| formula | symmetry | method | remark | energy of mixing from Li3Sb and Li3Bi in the Fm-3m structure [meV/atom] |
|---|---|---|---|---|
| Li12Bi3Sb | Pm-3m, cubic | LDA (VWN) | doubtful: it includes the strain energy of another functional's geometry | 0.346 |